First-principles data

RuNb3 in Cmcm by r²SCAN -> longest Nb bond length in the first coordination shell 2.800 angstrom
monoclinic zirconia, As_Zr defect, optimal growth conditions for forming the defect by r2SCAN with HSE06 band edges -> E_f(q = +1, EF = E_VBM) -0.93 eV, E_f(q = 0, EF = E_VBM) 1.78 eV, E_f(q = -1, EF = E_VBM) 3.69 eV
Ru3LiC in Pm-3m by GGA-PBEsol -> crystal density 8.570 g cm⁻³, average nearest-neighbour interatomic distance 2.148 angstrom, lattice parameter a 3.967 angstrom, avg. NN distance at the Ru site (2 neighbors) 1.983 angstrom
GaHg2CuSe4 in I-4 by GAM -> bulk modulus 39 GPa
SnAlCuSe4 in Imma by GGA-PBEsol -> average volume per atom 22 Å^3/atom
IrSr3O6(10-1) slab in P21/c, O termination above O, from the bulk band edges by HSE -> valence band maximum below the vacuum level 6.1 eV
hexagonal SrCuAs (0001) on top of rhombohedral InGaZnO4 (11-20) by r2SCAN+rVV10 with HSE06 band edges -> valence band offset ΔEv (positive if lower in InGaZnO4) 3.23 eV, conduction band offset ΔEc (positive if lower in InGaZnO4) 0.77 eV
Cu4Ag3F12 in C2/m by r2SCAN+U -> nearest-neighbour bond length d(Cu–F) 1.90 angstrom, nearest-neighbour bond length d(Ag–F) 2.22 angstrom
Bi4Y5Se in I4/m by r2SCAN+rVV10 (remark: metallic, and in good metals electrons carry most of the heat) -> ratio of bulk modulus to shear modulus 1.62, speed of sound (longitudinal) 3.92 km s⁻¹, transverse sound velocity 2.28 km s⁻¹, average elastic wave velocity vm 2.53 km s⁻¹, Debye characteristic temperature 243 K, glass limit of κ_lat 0.49 W/m-K
RhAlSr2O6(10-10) slab in P63/mmc by r²SCAN -> work function Φ 5.8 eV
cadmium tin phosphide chalcopyrite by revPBE+D3 -> static dielectric constant κ 14; vs experiment: static permittivity 11.8 (chalcopyrite, 300 K, unpolarized, infrared)
beta-silicon nitride, Ge_Si-Ge_Si complex by r²SCAN (remark: Ge_Si–Ge_Si(-4) has rearranged away from the named sites; Ge_Si–Ge_Si(-4) may not be converged; some electrons of Ge_Si–Ge_Si(-4) may be the host's own) -> metastable E(-3/-4) - E_VBM 4.02 eV
ordered Hf0.5Zr0.5O2 in Pc, Y_Hf-Sr_Hf complex, alloy in an ordered configuration by HSE (remark: the host may rearrange around Sr_Hf–Y_Hf(+2); the host may rearrange around Sr_Hf–Y_Hf(+1)) -> E(+2/+1) - E_VBM 0.42 eV, E_CBM - E(+2/+1) 5.16 eV
Rb2HgSnTe4 in I-42m by r2SCAN+rVV10 -> modulus of rigidity 12 GPa, Young's modulus 30 GPa
Au2ZnF8 in P21/c by evGW0 from r2SCAN -> Eg^dir (evGW₀) 6.12 eV
MnZn3 in P63/mmc by r²SCAN -> net magnetization 0.9 μ_B/atom
R-3m NiBr2(0001) on P3221 SiO2(10-10) by r2SCAN+rVV10 -> interface dipole potential 0.0535 eV
PdTiGe in Pnma by r2SCAN with spin–orbit coupling (remark: The undoped crystal's own electrons and holes change the coefficient by 10 μV/K or more up to 10²⁰ per cm³ at 300 K, up to 10²¹ at 600 K and up to 10²¹ at 900 K, and the second set's often at heavier doping and lower temperature too. Those values hang on the overlap, and on giving electrons and holes the same relaxation time. HSE06 gives these bands no gap) -> intrinsic thermopower at 300 K 21 uV/K, intrinsic thermopower at 600 K 18 uV/K, intrinsic thermopower at 900 K 15 uV/K
Au2Pd3V in Cmmm by r²SCAN -> number of electrons in occupied 3d states per V atom 3.7, vanadium 3d band centre (filled states only, Fermi level at zero) -1.86 eV, number of electrons in occupied 4d states per Pd atom 9.3, palladium 4d band centre (filled states only, Fermi level at zero) -2.86 eV, number of electrons in occupied 5d states per Au atom 9.7, gold 5d band centre (filled states only, Fermi level at zero) -4.36 eV
sulvanite NbCu3Te4 by r2SCAN and r2SCAN+rVV10 (remark: signs depend on the cell's orientation) -> electro-optical coefficient r41 1.24 pm/V
rock-salt strontium telluride in Fm-3m by an optimally tuned hybrid (PBE-based) -> short-range HFX fraction αSR (tuned) 41.4 %, position variance ⟨r²⟩ − ⟨r⟩² of the tuning Wannier function 3.10 Å²
MgIrPdAl in F-43m by r²SCAN -> modulus of rigidity 54.8 GPa, Young's modulus 149 GPa, transverse contraction ratio 0.35, crystal density 10.2 g cm⁻³, bulk modulus 171 GPa, universal anisotropic index 3.3
Sc5GeTe4(310) slab in I4/m by r2SCAN+rVV10 -> work function Φ 3.5 eV
BaCoIn3 in Pm-3m by r²SCAN -> 11 component of the elastic stiffness tensor in Voigt notation 133 GPa, 12 component of the elastic stiffness tensor in Voigt notation 14.7 GPa, 44 component of the elastic stiffness tensor in Voigt notation 23.7 GPa